First-principles data

Task: estimate the r²SCAN result for MnGa2Al6 in P-62m.
Answer: site moments (Mn) 2.82 μB

Task: estimate the r²SCAN result for Ti3CrB4 in Pm.
Answer: site moments (Cr) 0.75 μB